First-principles data

MgFeGe₂O₆ (space group P2₁/c) | r²SCAN+U | ΔE_hull 18 meV/atom | density 4.61 g/cm³
MnCrWO6 (space group P-1) | r²SCAN+U | ΔE_hull 76 meV/atom | density 6.77 g/cm³
CsHgScI6 (space group C2) | r²SCAN+rVV10 | ΔE_hull 78 meV/atom | atomisation energy per atom 2.70 eV atom⁻¹ | density 4.57 g/cm³ | formation energy with SOC -1.081 eV atom⁻¹
CoClF₂ (space group P1̄) | r²SCAN+U+rVV10 | ΔE_hull 83 meV/atom | density 3.39 g/cm³
BaSbO₂I (space group Cmcm) | r²SCAN+rVV10 | ΔE_hull 0.0 meV/atom | atomisation energy per atom 4.54 eV atom⁻¹ | density 5.75 g/cm³ | formation energy with SOC -2.095 eV atom⁻¹
InNbF6 (space group Fm-3m) | r2SCAN | ΔE_hull 32 meV/atom | atomisation energy per atom 4.76 eV atom⁻¹ | density 2.61 g/cm³
CaMg₂FeH₈ (space group P3̄m1) | r2SCAN | ΔE_hull 6 meV/atom | atomisation energy per atom 2.82 eV atom⁻¹ | density 2.42 g/cm³
Tl₂AgScCl₆ (space group R3̄) | r²SCAN+rVV10 | ΔE_hull 5 meV/atom | atomisation energy per atom 3.65 eV atom⁻¹ | density 4.92 g/cm³ | formation energy with SOC -1.613 eV atom⁻¹
Rb₃KAu₆S₅ (space group P31m) | r²SCAN+rVV10 | ΔE_hull 24 meV/atom | atomisation energy per atom 3.47 eV atom⁻¹ | density 6.41 g/cm³ | formation energy with SOC -0.675 eV atom⁻¹
Rb3PuF6 (space group C2) | r2SCAN | ΔE_hull 36 meV/atom | atomisation energy per atom 4.47 eV atom⁻¹ | density 4.65 g/cm³ | formation energy with SOC -3.380 eV atom⁻¹
NpHCl₂ (space group P6₃/mmc) | r²SCAN+rVV10 | ΔE_hull 9 meV/atom | atomisation energy per atom 4.35 eV atom⁻¹ | density 6.05 g/cm³ | formation energy with SOC -1.830 eV atom⁻¹
Si₃As₄ (space group P4̄3m) | r2SCAN | ΔE_hull 68 meV/atom | atomisation energy per atom 3.69 eV atom⁻¹ | density 4.22 g/cm³
ZnMnGa4Se8 (space group C2) | r²SCAN+rVV10 | ΔE_hull 1 meV/atom | atomisation energy per atom 3.54 eV atom⁻¹ | density 5.06 g/cm³
La₂HgOsO₈ (space group C2/m) | r2SCAN | ΔE_hull 24 meV/atom | atomisation energy per atom 5.33 eV atom⁻¹ | density 7.35 g/cm³ | formation energy with SOC -2.069 eV atom⁻¹
gamma-Hf(H₂PO₄)(PO₄)·2H₂O | r²SCAN+rVV10 | ΔE_hull 12 meV/atom | atomisation energy per atom 5.00 eV atom⁻¹ | density 3.20 g/cm³ | formation energy with SOC -2.033 eV atom⁻¹
Fe₂ScI₈ (space group C2/m) | r²SCAN+U+rVV10 | ΔE_hull 88 meV/atom | density 4.60 g/cm³ | formation energy with SOC -0.656 eV atom⁻¹